Crystal & Symmetry & Method & Volume [Å³/atom] \\
\hline
AuPtIrMn & Pmmm & PBEsol & 14.7 \\